According to r²SCAN+rVV10, Pt$_{3}$HgTl$_{2}$ in P6/mmm has a total magnetic moment per atom of 0.00 Bohr magnetons per atom. According to r²SCAN, TiVB4 in Immm has a total magnetic moment per atom of 0.00 Bohr magnetons per atom.